La6Al2SiS14 (space group P3) by DFT-r2SCAN -> n (E ⊥ c) 2.501, refractive index for polarisation parallel to the c-axis 2.448